DFT results

Task: estimate the r2SCAN result for Pa2CdCeO8 in I-4m2.
Answer: distance to the next valence band 0.10 eV

Task: estimate the r2SCAN result for RaCoIO6 in P312.
Answer: distance to the next valence band 0.04 eV

Q: What does r2SCAN+rVV10 give for C16H20BrN in P21?
A: The distance to the next valence band is 0.00 eV.

Task: estimate the r2SCAN result for ordered Li2Se0.5S0.5 in P4/mmm.
Answer: distance to the next valence band 0.00 eV

Q: What does r2SCAN+rVV10 give for C18H22N2O10 in P-1?
A: The distance to the next valence band is 0.15 eV.

Task: estimate the r2SCAN+rVV10 result for SnLa2I2 in P-3m1.
Answer: distance to the next valence band 0.00 eV

Q: What does r2SCAN+rVV10 give for C16H19OP in Pc?
A: The distance to the next valence band is 0.00 eV.

Task: estimate the r2SCAN+rVV10 result for C13H9N5O2 in P-1.
Answer: distance to the next valence band 0.06 eV